First-principles data

We ran HSE06 on Nb7Ge (#200) and found that its unit cell volume (Z = 1) is 140.5 Å³.
We ran r²SCAN on RuZnY2O6 (#11) and found that its unit cell volume is 245.0 Å³, its number of formula units Z is 2 and its volume per atom is 12.25 Å³.
We ran r²SCAN on Zn2C (Fm-3m) and found that its unit cell volume (Z = 4) is 137.8 Å³ and its volume per atom is 11.48 Å³.
When Mn3Nb3C (#109) is calculated with r²SCAN, the unit cell volume is 801.9 Å³ and the number of formula units Z is 8.